{"compound": "ScPdP", "space_group": "P-62m", "method": "r2SCAN+rVV10", "conventional cell volume [Å³]": 141.3, "number of atoms in the cell": 9}
{"compound": "SrYbSc₂O₅", "space_group": "Cmcm", "method": "PBE", "conventional cell volume (Z = 4) [Å³]": 478.1}
{"compound": "Y2SiI2", "space_group": "P-3m1", "method": "r2SCAN+rVV10", "conventional cell volume (Z = 1) [Å³]": 162.2}
{"compound": "Mg₂HfZrO₆", "space_group": "P4/mmm", "method": "PBEsol", "conventional cell volume [Å³]": 133.8, "number of atoms in the cell": 10}
{"compound": "Ni6InSn", "space_group": "P-6m2", "method": "r²SCAN", "conventional cell volume [Å³]": 100.8, "number of atoms in the cell": 8}
{"compound": "cubic SrCl₂", "method": "PBE+D4", "conventional cell volume [Å³]": 338.4, "number of atoms in the cell": 12}
{"compound": "Ba6AsS3Br2", "space_group": "C2/m", "method": "r2SCAN+rVV10", "conventional cell volume [Å³]": 825.4, "number of formula units Z": 2, "volume per atom [Å³]": 34.39}
{"compound": "NaLiFeCl₅", "space_group": "C2/c", "method": "r2SCAN+U+rVV10", "conventional cell volume (32 atoms) [Å³]": 764.2}
{"compound": "TiSn3S8", "space_group": "R-3m", "method": "BLYP", "conventional cell volume (hexagonal axes) [Å³]": 935.0, "number of formula units Z": 3}
{"compound": "Sn3GeSe8", "space_group": "P2/m", "method": "PBE+D3(BJ)", "conventional cell volume [Å³]": 296.8, "number of atoms in the cell": 12}
{"compound": "KCuZrS₃", "space_group": "Cmcm", "method": "HSE06", "conventional cell volume (Z = 4) [Å³]": 522.7}
{"compound": "Hf₃SiSe₈", "space_group": "C2/m", "method": "PBEsol", "conventional cell volume (Z = 2) [Å³]": 558.8}